Computed values

Calculations on Ca3IrSi3 (Imm2) with r2SCAN yield a shear modulus G of 35 GPa and a Young modulus of 88 GPa. With r2SCAN, we obtain for ThNI (P4/nmm, tetragonal) (gap: G0W0, wavelength: 589, thickness: 500) a calculated Kane energy parameter of the lowest vertical band-to-band transition of 0.00 eV. Calculations on Nb5V (C2/m) with r2SCAN yield a theoretical density of 8.17 g/cm³. With HSE06, we obtain for LaMnN3 (Cmcm, orthorhombic) a calculated energy gap of 0.52 eV. Calculations on V2MoAl (P4/mmm, tetragonal) with r2SCAN yield a V 3d orbital occupancy per atom of 3.9, a DOS-weighted average of E − EF over occupied V 3d states of -1.86 eV, a Mo 4d orbital occupancy per atom of 5.4, a DOS-weighted average of E − EF over occupied Mo 4d states of -2.42 eV, an Al 3p orbital occupancy per atom of 2.5 and a DOS-weighted average of E − EF over occupied Al 3p states of -2.97 eV. With r2SCAN, we obtain for CsTl5O8 (C2/m) an electron effective mass at 15° from [10−1] of 0.24 m0, an electron effective mass at 24° from [101] of 0.29 m0 and a me* along b of 0.34 m0. Calculations on oxygen on the phosphorus site (O_{P}) in BeSnAsP (I212121, orthorhombic) with r2SCAN with HSE06 band edges (remark: further charges may be stable) yield a ZPL energy for electron capture by the +1 charge state of 1.20 eV, a reorganisation energy λ for electron capture by a centre of charge +1 of 0.36 eV, a mean phonon energy ħω for electron capture at q = +1 of 28 meV, a Huang–Rhys factor S (lower bound, electron capture, q = +1) of 12.6, a classical barrier for electron capture by multiphonon emission at a center of charge +1 of 0.49 eV and an emission maximum assuming radiative electron capture by a center of charge +1 of 0.84 eV. Calculations on Zn on Se's site in ZnRh2Se4 (Fd-3m) with r2SCAN with HSE06 band edges (remark: further charges may be stable) yield a (+1/0) charge transition level above the VBM of 1.29 eV and a donor ionization energy (+1/0) of 0.04 eV. Calculations on ScFeAl2 (110) (P4/mmm, tetragonal) (8.3 Å thick) with r2SCAN yield a magnetic moment of 0.65 μB/atom. With r2SCAN, we obtain for Sr2Ni4GeP3 (P4mm) (remark: metallic, and in good metals electrons carry most of the heat) a bulk/shear modulus ratio of 1.70, a longitudinal elastic wave velocity (vl) of 4.58 km/s, a transverse wave speed cT of 2.63 km/s, a mean sound speed of 2.93 km/s, a θD of 339 K and a κL,min of 0.83 W m⁻¹ K⁻¹. With PBE0, we obtain for a beryllium–nitrogen defect pair (Be_{Ga}–N_{O}) in beta-Ga2O3 (remark: the host may rearrange around Be_Ga–N_O(+3)) a pair binding energy (Be_{Ga}^{×} + N_{O}^{•••} → (Be_{Ga}-N_{O})^{•••}, isolated defects minus complex) of 2.16 eV. With HISS, we obtain for VMo4 (R-3m, rhombohedral) a min. optical phonon freq. at Γ (imag. as negative) of 226.8 cm-1. With r2SCAN's bands fitted to HSE06's (with spin-orbit coupling), we obtain for ordered Cd0.25Zn0.75Se (Pmn21, orthorhombic) an E_CBM − E_VBM of the bands used (HSE06+SOC) of 1.98 eV. With r2SCAN+rVV10, we obtain for Sr2YGaTe5 (010) (Cmc21, orthorhombic) (terminated by a half layer of Te, with Te beneath) a γ_surf of 0.46 J/m². Calculations on TiTaS4 (C2/m, monoclinic) with r2SCAN+rVV10 yield a ħω_p of 3.55 eV, a vF,rms of 5.05 ×10⁵ m/s, a figure of merit ρ0λ of 20.3 ×10⁻¹⁶ Ω m², a min. plasma freq. of 1.28 eV, a max. plasma freq. of 4.49 eV and a ρλ along the most favorable axis of 13.0 ×10⁻¹⁶ Ω m². With r2SCAN, we obtain for Pd14SnTe (P4/mmm, tetragonal) a reflectance at a wavelength of 450 nm of 59 %, a reflectance at a wavelength of 550 nm of 61 %, a reflectance at a wavelength of 633 nm of 64 % and a reflectance at a wavelength of 650 nm of 64 %. With r2SCAN, we obtain for La2CoNi3Si4 (P-4m2) a shear modulus G of 72.8 GPa, a Young modulus of 182 GPa, a Poisson coefficient of 0.25, a theoretical density of 6.37 g/cm³, an incompressibility K of 121 GPa and a universal anisotropy of 0.36. With r2SCAN, we obtain for MoCr2Si6 (C222, orthorhombic) a stiffness matrix element C44 of 157 GPa, a stiffness matrix element C55 of 164 GPa and a stiffness matrix element C66 of 180 GPa. With r2SCAN, we obtain for Ca3Cd (Pm-3m, cubic) a V/N of 33.9 Å^3/atom. Calculations on Rb2NaAsCl6 (Fm-3m, cubic) with r2SCAN+rVV10 yield a V/N of 27.3 Å^3/atom. Calculations on Cd4SnGeO8 (C2/m, monoclinic) (under biaxial strain of +1.5% in the (010) plane, other dimensions fixed) with PBEsol yield a min. optical phonon freq. at Γ (imag. as negative) of 57.43 cm-1. With PBEsol, we obtain for the (11-20) surface of SrHOCl (P63mc) (4.1 Å film) a surface ionisation energy of 6.18 eV. Calculations on ortho-II Ba4Y2Cu6O13 with r2SCAN yield a linear thermal expansion coefficient αa at room temperature of 6.0 ×10⁻⁶ K⁻¹, a thermal expansion coefficient along the b axis at room temperature of 11.2 ×10⁻⁶ K⁻¹ and a linear thermal expansion coefficient along the c axis at room temperature of 26.0 ×10⁻⁶ K⁻¹. With r2SCAN+rVV10, we obtain for BiInS3 (P21/m, monoclinic) a ΔEf of -0.59 eV per atom. With r2SCAN, we obtain for Sc2Au3In (10-10) (P-3m1, trigonal) (8.2 Å thick) an E_vac − EF of 3.93 eV. With r2SCAN+rVV10 with HSE06 band edges, we obtain for Fm-3m LiCl(100) on Pm-3m Mg3NF3(100) a valence band offset Ev(LiCl) − Ev(Mg3NF3) of -0.701 eV and a conduction band offset Ec(LiCl) − Ec(Mg3NF3) of 1.71 eV. Calculations on a NbO(110) (Pm-3m) contact on InOF(101) (Fddd) with r2SCAN+rVV10 with HSE06 band edges (remark: this method failed a lab check: a barrier's change between two metals on one substrate) yield an electron injection barrier of -0.68 eV and a hole injection barrier of 3.82 eV. Calculations on YbRu2Si2 (I4/mmm, tetragonal) with r2SCAN yield a min. optical phonon freq. at Γ (imag. as negative) of 98.05 cm-1. Calculations on MoNiP (Pnma, orthorhombic) with r2SCAN yield a calculated energy gap of 0.00 eV. When MoNiP (Fe2P type, P-62m) is measured, the band gap is 0 eV (a metal, no gap). With HSE06, we obtain for SrCu3Ge2 (100) (C2/m, monoclinic) (14.2 Å thick) a calculated energy gap of 0.00 eV. With r2SCAN, we obtain for Sr2Mo2O5 (I4/mmm, tetragonal) a theoretical density of 6.07 g/cm³, a formation energy with respect to competing phases of 60 meV atom⁻¹, an atomization energy per atom of 5.70 eV per atom and a DOS at the Fermi level of 0.19 per eV per atom. With SG4, we obtain for InCuBi2O2S2 (P-4m2, tetragonal) (lattice fixed to that of LiCuBi2O2S2) an electronic density of states near the Fermi level (within about 0.2 eV) of 0.362 states/eV per atom.